First-principles data

r²SCAN run on SnHf₃O₈ (No. 3) finished: effective mass of holes in the b direction = 2.2 m_0, hole effective mass at 35 degrees from the crystallographic c direction = 5.2 m_0, hole effective mass mh* at 35° from the (100) normal = 6.0 m_0
r²SCAN+rVV10 run on MgAcGeCl (No. 166) finished: valence-band hole effective mass within the ab plane = 1.5 m_0, c-axis hole effective mass = 4.9 m_0
r²SCAN+rVV10 run on VK₂Se₃ (No. 2) finished: hole effective mass at 2° from the a axis = 3.9 m_0, hole mass 7° off the (010) normal = 18 m_0, hole effective mass at 17° from the normal to the ab plane = 29 m_0
r²SCAN+rVV10 run on CdCuBr₄ (No. 14) finished: hole effective mass at 6° from the a axis = 2.1 m_0, effective mass of holes in the b direction = 3.4 m_0, hole effective mass at 6° from the normal to the ab plane = 10 m_0
r²SCAN+rVV10 run on C₁₀H₉NO₆Zn (No. 2) finished: mh* at 2° from [11̄1] = 9.0 m_0, mh* at 14° from [111] = 27 m_0
r²SCAN+rVV10 run on PaGaI₆ (No. 12) finished: effective hole mass mh parallel to [101] = 0.37 m_0, effective hole mass mh parallel to [101̄] = 1.1 m_0, effective mass of holes in the b direction = 5.0 m_0
r²SCAN+U run on NaMnInF6 (P42nm) finished: valence-band hole effective mass within the ab plane = 21 m_0
r²SCAN run on BaB₄Se₇ (No. 31) finished: c-axis hole effective mass = 0.36 m_0, effective mass of holes in the b direction = 1.8 m_0, effective hole mass parallel to a = 3.1 m_0
r²SCAN run on KYbC₂O₆ (No. 15) finished: effective mass of holes in the b direction = 1.4 m_0, hole effective mass mh* at 14° from the (100) normal = 2.5 m_0, hole effective mass at 14 degrees from the crystallographic c direction = 23 m_0
r²SCAN+U run on WInLiF₆ (No. 15) finished: mh* at 12° from [101̄] = 3.3 m_0, mh* at 29° from [101] = 19 m_0, effective mass of holes in the b direction = 19 m_0
r²SCAN run on Zr₃Gd₄O₁₂ (No. 2) finished: effective mass of holes at 38° to the b-axis = 4.0 m_0, hole effective mass at 27° from the normal to the ab plane = 8.3 m_0, hole effective mass at 17° from the a axis = 16 m_0
r²SCAN run on Sr2HgF6 (Immm) finished: effective hole mass parallel to a = 1.8 m_0, effective mass of holes in the b direction = 5.8 m_0
r²SCAN run on NaPTeO₅ (No. 2) finished: effective mass of holes at 2° to the b-axis = 0.93 m_0, hole effective mass mh* at 22° from the (100) normal = 3.3 m_0, mh* at 8° from [101̄] = 5.7 m_0
r²SCAN+rVV10 run on C₆H₁₇GeN₃S₃ (No. 2) finished: mh* at 20° from [110] = 3.1 m_0, mh* at 3° from [11̄1̄] = 6.1 m_0, mh* at 7° from [011̄] = 14 m_0
r²SCAN run on RbSbTeO₆ (No. 149) finished: valence-band hole effective mass within the ab plane = 6.7 m_0, c-axis hole effective mass = 29 m_0
r²SCAN+U run on Mo₆LiCl₁₃ (No. 2) finished: mh* at 4° from [011] = 12 m_0, mh* at 23° from [11̄1] = 38 m_0
r²SCAN run on PaCuLiS₃ (No. 11) finished: effective mass of holes in the b direction = 0.67 m_0, hole effective mass mh* normal to the (001) plane = 43 m_0
r²SCAN run on Al₃Rb₂CsF₁₂ (No. 166) finished: valence-band hole effective mass within the ab plane = 7.0 m_0, c-axis hole effective mass = 11 m_0
r²SCAN+rVV10 run on GaK₃Se₃ (No. 14) finished: hole effective mass at 10 degrees from the crystallographic c direction = 1.8 m_0, effective mass of holes in the b direction = 3.8 m_0, hole effective mass mh* at 10° from the (100) normal = 10 m_0
r²SCAN+rVV10 run on Tl₄GeSiSe₆ (No. 1) finished: hole effective mass at 16° from the a axis = 0.48 m_0, mh* at 16° from [101̄] = 0.69 m_0, hole mass 14° off the (010) normal = 5.4 m_0
r²SCAN+rVV10 run on ULa₃Cs₄Se₈ (No. 166) finished: valence-band hole effective mass within the ab plane = 46 m_0
r²SCAN+U run on CrSrBaO₄ (No. 11) finished: effective mass of holes in the b direction = 31 m_0, hole effective mass at 6° from the a axis = 36 m_0
r²SCAN+rVV10 run on C₆H₁₀N₄O₄ (No. 2) finished: mh* at 9° from [011̄] = 42 m_0
r²SCAN+U run on TiMn₃MgO₈ (No. 8) finished: effective mass of holes in the b direction = 3.4 m_0, mh* at 27° from [101] = 8.9 m_0